{"formula": "monoclinic InGa7N8", "sg": "Cm", "xc": "r2SCAN shifted to the HSE06 gap", "theoretical energy difference ΔE (absorption onset minus band gap) [eV]": 0.03, "photon energy at which the direct absorption coefficient reaches 10 μm⁻¹ [eV]": 3.77, "absorption coefficient at 589 nm from direct transitions [per μm]": 0.00, "theoretical maximum power conversion efficiency of a 0.5 μm thick solar cell from direct absorption [%]": 8.3}
{"formula": "rhombohedral CaAgTeBr", "sg": "R-3m", "xc": "r2SCAN+rVV10 shifted to the HSE06 gap", "theoretical energy difference ΔE (absorption onset minus band gap) [eV]": 0.08, "photon energy at which the direct absorption coefficient reaches 10 μm⁻¹ [eV]": 3.57, "absorption coefficient at 589 nm from direct transitions [per μm]": 0.00, "theoretical maximum power conversion efficiency of a 0.5 μm thick solar cell from direct absorption [%]": 8.8}
{"formula": "triclinic C8H20F6N4O6PRh2", "sg": "P-1", "xc": "r2SCAN+rVV10 shifted to the HSE06 gap", "theoretical energy difference ΔE (absorption onset minus band gap) [eV]": 0.19, "photon energy at which the direct absorption coefficient reaches 10 μm⁻¹ [eV]": 2.50, "absorption coefficient at 589 nm from direct transitions [per μm]": 0.015, "theoretical maximum power conversion efficiency of a 0.5 μm thick solar cell from direct absorption [%]": 6.4}
{"formula": "SrSe2", "sg": "I4/mcm", "xc": "r2SCAN+rVV10 shifted to the HSE06 gap", "theoretical energy difference ΔE (absorption onset minus band gap) [eV]": 1.06, "photon energy at which the direct absorption coefficient reaches 10 μm⁻¹ [eV]": 3.00, "absorption coefficient at 589 nm from direct transitions [per μm]": 0.00, "theoretical maximum power conversion efficiency of a 0.5 μm thick solar cell from direct absorption [%]": 5.8}
{"formula": "orthorhombic Ba3GaSb3", "sg": "Cmce", "xc": "r2SCAN+rVV10 shifted to the HSE06 gap", "theoretical energy difference ΔE (absorption onset minus band gap) [eV]": 0.32, "photon energy at which the direct absorption coefficient reaches 10 μm⁻¹ [eV]": 1.62, "absorption coefficient at 589 nm from direct transitions [per μm]": 21, "theoretical maximum power conversion efficiency of a 0.5 μm thick solar cell from direct absorption [%]": 17.5}
{"formula": "tetragonal BiAl2S4", "sg": "P4/nnc", "xc": "r2SCAN shifted to the HSE06 gap + spin-orbit coupling", "theoretical energy difference ΔE (absorption onset minus band gap) [eV]": 0.07, "photon energy at which the direct absorption coefficient reaches 10 μm⁻¹ [eV]": 2.69, "absorption coefficient at 589 nm from direct transitions [per μm]": 0.00, "theoretical maximum power conversion efficiency of a 0.5 μm thick solar cell from direct absorption [%]": 12.3}
{"formula": "NaAg2RhCl8", "sg": "P-1", "xc": "r2SCAN+rVV10 shifted to the HSE06 gap", "theoretical energy difference ΔE (absorption onset minus band gap) [eV]": 0.11, "photon energy at which the direct absorption coefficient reaches 10 μm⁻¹ [eV]": 1.49, "absorption coefficient at 589 nm from direct transitions [per μm]": 17, "theoretical maximum power conversion efficiency of a 0.5 μm thick solar cell from direct absorption [%]": 29.2}
{"formula": "monoclinic PtGaS", "sg": "P2_1", "xc": "r2SCAN shifted to the HSE06 gap", "theoretical energy difference ΔE (absorption onset minus band gap) [eV]": 0.10, "photon energy at which the direct absorption coefficient reaches 10 μm⁻¹ [eV]": 1.04, "absorption coefficient at 589 nm from direct transitions [per μm]": 30, "theoretical maximum power conversion efficiency of a 0.5 μm thick solar cell from direct absorption [%]": 18.7}
{"formula": "orthorhombic Rb4AgBr3", "sg": "Cmmm", "xc": "r2SCAN+rVV10 shifted to the HSE06 gap", "theoretical energy difference ΔE (absorption onset minus band gap) [eV]": 0.00, "photon energy at which the direct absorption coefficient reaches 10 μm⁻¹ [eV]": 2.64, "absorption coefficient at 589 nm from direct transitions [per μm]": 0.00, "theoretical maximum power conversion efficiency of a 0.5 μm thick solar cell from direct absorption [%]": 12.0}
{"formula": "tetragonal AcPaMo2O8", "sg": "I-4", "xc": "r2SCAN+U shifted to the HSE06 gap", "theoretical energy difference ΔE (absorption onset minus band gap) [eV]": 0.13, "photon energy at which the direct absorption coefficient reaches 10 μm⁻¹ [eV]": 2.11, "absorption coefficient at 589 nm from direct transitions [per μm]": 9.6, "theoretical maximum power conversion efficiency of a 0.5 μm thick solar cell from direct absorption [%]": 20.1}
{"formula": "tetragonal LiMnAs", "sg": "P4/nmm", "xc": "r2SCAN shifted to the HSE06 gap", "theoretical energy difference ΔE (absorption onset minus band gap) [eV]": 0.71, "photon energy at which the direct absorption coefficient reaches 10 μm⁻¹ [eV]": 2.47, "absorption coefficient at 589 nm from direct transitions [per μm]": 0.80, "theoretical maximum power conversion efficiency of a 0.5 μm thick solar cell from direct absorption [%]": 12.9}
{"formula": "hexagonal K6HgSe4", "sg": "P6_3mc", "xc": "r2SCAN+rVV10 shifted to the HSE06 gap", "theoretical energy difference ΔE (absorption onset minus band gap) [eV]": 0.08, "photon energy at which the direct absorption coefficient reaches 10 μm⁻¹ [eV]": 3.07, "absorption coefficient at 589 nm from direct transitions [per μm]": 0.00, "theoretical maximum power conversion efficiency of a 0.5 μm thick solar cell from direct absorption [%]": 15.5}
{"formula": "Sr3Nb2VO9", "sg": "P-3m1", "xc": "r2SCAN+U shifted to the HSE06 gap", "theoretical energy difference ΔE (absorption onset minus band gap) [eV]": 0.42, "photon energy at which the direct absorption coefficient reaches 10 μm⁻¹ [eV]": 1.59, "absorption coefficient at 589 nm from direct transitions [per μm]": 55, "theoretical maximum power conversion efficiency of a 0.5 μm thick solar cell from direct absorption [%]": 20.9}
{"formula": "hexagonal LiSr2CuAs2", "sg": "P-6m2", "xc": "r2SCAN shifted to the HSE06 gap", "theoretical energy difference ΔE (absorption onset minus band gap) [eV]": 0.06, "photon energy at which the direct absorption coefficient reaches 10 μm⁻¹ [eV]": 2.63, "absorption coefficient at 589 nm from direct transitions [per μm]": 6.3, "theoretical maximum power conversion efficiency of a 0.5 μm thick solar cell from direct absorption [%]": 30.6}
{"formula": "monoclinic Li5Mn2CrO8", "sg": "C2/m", "xc": "r2SCAN+U shifted to the HSE06 gap", "theoretical energy difference ΔE (absorption onset minus band gap) [eV]": 0.72, "photon energy at which the direct absorption coefficient reaches 10 μm⁻¹ [eV]": 3.94, "absorption coefficient at 589 nm from direct transitions [per μm]": 0.00, "theoretical maximum power conversion efficiency of a 0.5 μm thick solar cell from direct absorption [%]": 6.5}
{"formula": "monoclinic NaIn2CrCl6", "sg": "P2_1/c", "xc": "r2SCAN+U+rVV10 shifted to the HSE06 gap", "theoretical energy difference ΔE (absorption onset minus band gap) [eV]": 0.28, "photon energy at which the direct absorption coefficient reaches 10 μm⁻¹ [eV]": 4.14, "absorption coefficient at 589 nm from direct transitions [per μm]": 0.00, "theoretical maximum power conversion efficiency of a 0.5 μm thick solar cell from direct absorption [%]": 5.5}
{"formula": "monoclinic SrIrO4", "sg": "C2/c", "xc": "r2SCAN shifted to the HSE06 gap", "theoretical energy difference ΔE (absorption onset minus band gap) [eV]": 0.03, "photon energy at which the direct absorption coefficient reaches 10 μm⁻¹ [eV]": 2.16, "absorption coefficient at 589 nm from direct transitions [per μm]": 4.2, "theoretical maximum power conversion efficiency of a 0.5 μm thick solar cell from direct absorption [%]": 23.4}
{"formula": "monoclinic Sr2PbBiP", "sg": "P2_1/m", "xc": "r2SCAN+rVV10 shifted to the HSE06 gap", "theoretical energy difference ΔE (absorption onset minus band gap) [eV]": 0.45, "photon energy at which the direct absorption coefficient reaches 10 μm⁻¹ [eV]": 1.08, "absorption coefficient at 589 nm from direct transitions [per μm]": 37, "theoretical maximum power conversion efficiency of a 0.5 μm thick solar cell from direct absorption [%]": 7.7}
{"formula": "AgInZrTe3", "sg": "P21/m", "xc": "r2SCAN shifted to the HSE06 gap + spin-orbit coupling", "theoretical energy difference ΔE (absorption onset minus band gap) [eV]": 0.10, "photon energy at which the direct absorption coefficient reaches 10 μm⁻¹ [eV]": 0.89, "absorption coefficient at 589 nm from direct transitions [per μm]": 42, "theoretical maximum power conversion efficiency of a 0.5 μm thick solar cell from direct absorption [%]": 1.9}
{"formula": "tetragonal K4Re2OCl10", "sg": "I4/mmm", "xc": "r2SCAN+rVV10 shifted to the HSE06 gap", "theoretical energy difference ΔE (absorption onset minus band gap) [eV]": 0.57, "photon energy at which the direct absorption coefficient reaches 10 μm⁻¹ [eV]": 3.24, "absorption coefficient at 589 nm from direct transitions [per μm]": 0.00, "theoretical maximum power conversion efficiency of a 0.5 μm thick solar cell from direct absorption [%]": 2.6}
{"formula": "monoclinic Fe2PuCl8", "sg": "C2/m", "xc": "r2SCAN+U+rVV10 shifted to the HSE06 gap", "theoretical energy difference ΔE (absorption onset minus band gap) [eV]": 0.03, "photon energy at which the direct absorption coefficient reaches 10 μm⁻¹ [eV]": 0.66, "absorption coefficient at 589 nm from direct transitions [per μm]": 0.97, "theoretical maximum power conversion efficiency of a 0.5 μm thick solar cell from direct absorption [%]": 14.5}
{"formula": "tetragonal NaCu2TaSe4", "sg": "P-42m", "xc": "r2SCAN+rVV10 shifted to the HSE06 gap", "theoretical energy difference ΔE (absorption onset minus band gap) [eV]": 0.47, "photon energy at which the direct absorption coefficient reaches 10 μm⁻¹ [eV]": 3.36, "absorption coefficient at 589 nm from direct transitions [per μm]": 0.00, "theoretical maximum power conversion efficiency of a 0.5 μm thick solar cell from direct absorption [%]": 4.6}
{"formula": "monoclinic Sc2I3Br", "sg": "C2/m", "xc": "r2SCAN+rVV10 shifted to the HSE06 gap", "theoretical energy difference ΔE (absorption onset minus band gap) [eV]": 0.21, "photon energy at which the direct absorption coefficient reaches 10 μm⁻¹ [eV]": 0.61, "absorption coefficient at 589 nm from direct transitions [per μm]": 26, "theoretical maximum power conversion efficiency of a 0.5 μm thick solar cell from direct absorption [%]": 7.6}
{"formula": "monoclinic K5BaNbP4", "sg": "Cc", "xc": "r2SCAN+rVV10 shifted to the HSE06 gap", "theoretical energy difference ΔE (absorption onset minus band gap) [eV]": 0.15, "photon energy at which the direct absorption coefficient reaches 10 μm⁻¹ [eV]": 2.28, "absorption coefficient at 589 nm from direct transitions [per μm]": 5.0, "theoretical maximum power conversion efficiency of a 0.5 μm thick solar cell from direct absorption [%]": 21.4}
{"formula": "monoclinic K2SrNpBr8", "sg": "P2/m", "xc": "r2SCAN+rVV10 shifted to the HSE06 gap", "theoretical energy difference ΔE (absorption onset minus band gap) [eV]": 0.02, "photon energy at which the direct absorption coefficient reaches 10 μm⁻¹ [eV]": 5.05, "absorption coefficient at 589 nm from direct transitions [per μm]": 0.00, "theoretical maximum power conversion efficiency of a 0.5 μm thick solar cell from direct absorption [%]": 10.5}
{"formula": "ScMnAsO", "sg": "P4/nmm", "xc": "r2SCAN shifted to the HSE06 gap", "theoretical energy difference ΔE (absorption onset minus band gap) [eV]": 0.60, "photon energy at which the direct absorption coefficient reaches 10 μm⁻¹ [eV]": 2.08, "absorption coefficient at 589 nm from direct transitions [per μm]": 11, "theoretical maximum power conversion efficiency of a 0.5 μm thick solar cell from direct absorption [%]": 16.1}
{"formula": "triclinic Tl3RuBr7", "sg": "P1", "xc": "r2SCAN+rVV10 shifted to the HSE06 gap", "theoretical energy difference ΔE (absorption onset minus band gap) [eV]": 0.22, "photon energy at which the direct absorption coefficient reaches 10 μm⁻¹ [eV]": 1.44, "absorption coefficient at 589 nm from direct transitions [per μm]": 18, "theoretical maximum power conversion efficiency of a 0.5 μm thick solar cell from direct absorption [%]": 26.2}
{"formula": "C20H20MnN6O10", "sg": "P-1", "xc": "r2SCAN+rVV10 shifted to the HSE06 gap", "theoretical energy difference ΔE (absorption onset minus band gap) [eV]": 0.01, "theoretical maximum power conversion efficiency of a 0.5 μm thick solar cell from direct absorption [%]": 15.2}
{"formula": "monoclinic YAgSn2S4", "sg": "P2/m", "xc": "r2SCAN shifted to the HSE06 gap", "theoretical energy difference ΔE (absorption onset minus band gap) [eV]": 0.72, "photon energy at which the direct absorption coefficient reaches 10 μm⁻¹ [eV]": 2.30, "absorption coefficient at 589 nm from direct transitions [per μm]": 3.9, "theoretical maximum power conversion efficiency of a 0.5 μm thick solar cell from direct absorption [%]": 17.0}
{"formula": "trigonal CeNiBr6", "sg": "P-31m", "xc": "r2SCAN+U+rVV10 shifted to the HSE06 gap", "theoretical energy difference ΔE (absorption onset minus band gap) [eV]": 0.19, "photon energy at which the direct absorption coefficient reaches 10 μm⁻¹ [eV]": 2.71, "absorption coefficient at 589 nm from direct transitions [per μm]": 0.00, "theoretical maximum power conversion efficiency of a 0.5 μm thick solar cell from direct absorption [%]": 12.2}
{"formula": "Fe2AuBr8", "sg": "C2/m", "xc": "r2SCAN+U+rVV10 shifted to the HSE06 gap", "theoretical energy difference ΔE (absorption onset minus band gap) [eV]": 0.08, "photon energy at which the direct absorption coefficient reaches 10 μm⁻¹ [eV]": 2.21, "absorption coefficient at 589 nm from direct transitions [per μm]": 8.9, "theoretical maximum power conversion efficiency of a 0.5 μm thick solar cell from direct absorption [%]": 24.0}
{"formula": "tetragonal Pd2PoO4", "sg": "I4_1/a", "xc": "r2SCAN shifted to the HSE06 gap + spin-orbit coupling", "theoretical energy difference ΔE (absorption onset minus band gap) [eV]": 0.00, "photon energy at which the direct absorption coefficient reaches 10 μm⁻¹ [eV]": 1.84, "absorption coefficient at 589 nm from direct transitions [per μm]": 14, "theoretical maximum power conversion efficiency of a 0.5 μm thick solar cell from direct absorption [%]": 31.6}